Simulation summary

CB electrons in trigonal RbAl(SO₄)₂ (rubidium aluminum sulfate) in P-3m1 was studied in r²SCAN + SOC, where its highest power factor normalised by the relaxation time at 300 K equals 3.0 ×10¹⁰ W/(m K² s), its highest power factor normalised by the relaxation time at 600 K equals 8.4 ×10¹⁰ W/(m K² s) and its highest power factor normalised by the relaxation time at 900 K equals 15 ×10¹⁰ W/(m K² s).
beta-barium pentafluoroaluminate was studied in r2SCAN, where its shear modulus μ equals 23.5 GPa, its Young modulus equals 61.4 GPa, its lateral contraction ratio ν equals 0.30, its crystallographic density Dx equals 4.54 g/cc, its hydrostatic bulk modulus equals 51.7 GPa and its universal elastic anisotropy index equals 0.31. When BaAlF5 (α, orthorhombic, P212121) is measured, the density is 4.53 g/cm³ (powder).
Within M06-SX, A-type Y2O3 in P-3m1 is found to have a calculated band gap Eg of 6.12 eV. When Y2O3 (cubic, Ia-3) is measured, the band gap is 5.6 eV.
Within r2SCAN, orthorhombic K₂BeF₄ (potassium tetrafluoroberyllate) in Pnma is found to have a minimum Be–F interatomic distance of 1.54 Å and a minimum K–F interatomic distance of 2.63 Å.
Er2Cu2In in P4/mbm was studied in r2SCAN (remark: 4f levels left out), where its calculated band gap Eg equals 0.00 eV.
monoclinic Fe₃Te₃O₉(TeO₃) in P2₁/c was studied in r²SCAN+U, where its 2p-projected electron count per O site in the occupied bands equals 5.0 and its occupied O 2p band center relative to the valence band maximum equals -4.04 eV.
monoclinic Sr₆Te₃SeS₂ in C2/m was studied in r²SCAN + SOC, where its number density of carriers of each sign without doping at 900 K equals 7.2e+14 per cm³.
tetragonal Y₂Cu₃AuAl₄ in P-4m2 was studied in r2SCAN, where its mean atoms-in-molecules (AIM) charge on Y equals 1.70 e, its mean atoms-in-molecules (AIM) charge on Cu equals -1.97 e, its mean atoms-in-molecules (AIM) charge on Au equals -2.32 e and its mean atoms-in-molecules (AIM) charge on Al equals 1.21 e.
hexagonal Y₃Hf₃Rh₉Si₂ in P-62m was studied in r2SCAN, where its bulk modulus K equals 171 GPa.
Within HSE06 + SOC, CB electrons in orthorhombic Y₂Si₂O₇ (yttrium disilicate) in Pnma is found to have a highest power factor normalised by the relaxation time at 300 K of 2.8 ×10¹⁰ W/(m K² s), a highest power factor normalised by the relaxation time at 600 K of 8.0 ×10¹⁰ W/(m K² s) and a highest power factor normalised by the relaxation time at 900 K of 13 ×10¹⁰ W/(m K² s).
Within r2SCAN, hexagonal Ni₃N (nickel nitride) in P6₃22 (calculated at 300 K) is found to have a phonon frequency below which 50% of the heat is carried of 97 cm-1 and a phonon frequency below which 90% of the heat is carried of 194 cm-1.
Mn2ZrSnO6 in R3 (at 300 K) was studied in r²SCAN+U, where its phonon frequency at 50% of cumulative κ_lat (grain size 100 nm) equals 90 cm-1 and its phonon frequency at 90% of cumulative κ_lat (grain size 100 nm) equals 237 cm-1.
Within r²SCAN+rVV10 with HSE06 band edges, Al (111) [Fm-3m] on ZnO₂H₂ (010) [P2₁2₁2₁] (remark: this method failed a lab check: a barrier's change between two metals on one substrate) is found to have an Ec − EF at the interface of 0.665 eV and an EF − Ev at the interface of 4.26 eV.
Within r²SCAN + SOC, orthorhombic CrMnPt₂ in Pmmm is found to have a mL(Cr) with spins along the c direction of 0.056 μ_B and a Cr orbital magnetic moment (spin quantization axis along a) of 0.054 μ_B.
Within r2SCAN, cubic La₄InAgS₈ in F-43m is found to have a formation enthalpy of -1.85 eV atom⁻¹.
Within r²SCAN with HSE06 band edges, diamond (001) with a Pt₃Zn overlayer (remark: this method failed its lab check) is found to have an Ec − EF at the interface of 4.73 eV and an EF − Ev at the interface of 0.56 eV.
Within r2SCAN, SmZrF7 in P21/c is found to have an n-type DOS effective mass of 11 m_e, an effective conduction band density of states (300 K) of 9.1e+20 per cm³, an E_CB2 − E_CB1 of 0.00 eV, a hole effective mass mh* of 28 m_e, a density of states effective mass of holes of 19 m_e and a hole effective density of states (Nv) at 300 K of 2e+21 per cm³.
Within HSE06, rhombohedral K₃Pu₃TeS₈ in R-3m is found to have a calculated band gap Eg of 2.06 eV.
Ba2Pd5B4 in C2/m was studied in r2SCAN, where its CIELAB lightness equals 72, its CIE a* equals 1, its yellowness (b*) equals -3 and its C*ab equals 3.
Within r2SCAN, orthorhombic Ca₂Pt₅Au₅ in Pmmm is found to have a Drude plasma frequency of 4.29 eV, a root-mean-square Fermi velocity of 6.21 ×10⁵ m/s, a bulk resistivity × electron mean free path of 17.7 ×10⁻¹⁶ Ω m², a minimum plasma energy ħω_p of 3.65 eV, a ħω_p (max) of 5.01 eV and a ρλ product along the best axis of 14.5 ×10⁻¹⁶ Ω m².
Ruddlesden-Popper K₃Zn₂F₇ (calculated at 300 K) was studied in r2SCAN, where its phonon frequency below which 50% of the heat is carried equals 67 cm-1 and its phonon frequency below which 90% of the heat is carried equals 243 cm-1.
orthorhombic ZrGe₂ (zirconium digermanide) in Cmcm was studied in r2SCAN, where its CIELAB a* − b* equals -0.3.
Within r²SCAN+rVV10, monoclinic Pu₂HBr₃ in C2/m is found to have a calculated band gap Eg of 0.00 eV.
Ru6CoNi3 in P4mm was studied in PBEsol (remark: doubtful), where its magnetic moment per atom equals 0.12 μB per atom.